[r2SCAN] Cu2CdGeTe2S2 [C2, monoclinic]: unit cell volume = 381.4 Å³, number of formula units Z = 2
[r²SCAN+D3(BJ)] SrCaCd [P4/nmm, tetragonal]: unit cell volume (Z = 2) = 220.1 Å³
[PBEsol] Y2Fe4SiGe3 [Amm2, orthorhombic]: unit cell volume = 304.2 Å³, number of formula units Z = 2
[r²SCAN+rVV10] Cr5S8 [C2/m]: unit cell volume = 443.0 Å³, number of formula units Z = 2
[PBEsol] Hf2Ni4ZnGa [P-3m1]: unit cell volume = 110.8 Å³, number of atoms in the cell = 8, volume per atom = 13.85 Å³
[SevenNet-l3i5 (machine-learned potential)] ZnPbO3 [R32, rhombohedral]: unit cell volume (hexagonal axes, Z = 6) = 389.2 Å³
[HSE06] Pd2AuZn3 [P4/mmm]: unit cell volume (6 atoms) = 88.64 Å³
[r²SCAN+rVV10] SrAc2Te4 [C2/m, monoclinic]: unit cell volume = 610.0 Å³, number of atoms in the cell = 14